| formula | space group | method | volume of the unit cell (hexagonal axes) [Å³] | number of atoms in the cell |
|---|---|---|---|---|
| Ba2SSe | R-3m | r²SCAN | 418.1 | 12 |